Computed values

TaNb4Mn5 in P4/mmm / r²SCAN / energy of formation 0.0 eV per atom